r2SCAN+rVV10 gives CaAl2Te4 [#125] (600 K) a lattice thermal conductivity of 0.91 W/m·K, an isotopically pure lattice thermal conductivity of 0.92 W/m·K, a κ_lat (grain size 100 nm) of 0.76 W/m·K, a lattice thermal diffusivity α_L of 0.70 mm²/s, a volumetric heat capacity at constant volume of 1.30 MJ/(m³ K) and a heat-capacity-weighted relative anharmonic linewidth (% of phonon frequency) of 5.6. r2SCAN gives Ca3MnN3 [#63] (300 K) a κ_L along a of 6.3 W/m·K, a κ_lat (b axis) of 7.4 W/m·K and a lattice thermal conductivity along the c axis of 9.1 W/m·K. r2SCAN predicts that Ba2MgB6O12 [#148] (600 K) has a lattice thermal conductivity of 1.6 W/m·K, a κ_lat (grain size 100 nm) of 1.4 W/m·K, a lattice thermal diffusivity α_L of 0.53 mm²/s and a volumetric heat capacity at constant volume of 2.95 MJ/(m³ K). r2SCAN+rVV10 predicts that CsEr2Ag3Te5 [Cmcm] (at 300 K) has a lattice thermal conductivity of 0.72 W/m·K, an isotopically pure lattice thermal conductivity of 0.72 W/m·K, a κ_lat (grain size 100 nm) of 0.56 W/m·K, a lattice thermal diffusivity α_L of 0.54 mm²/s, a volumetric heat capacity at constant volume of 1.33 MJ/(m³ K) and a heat-capacity-weighted relative anharmonic linewidth (% of phonon frequency) of 5.6.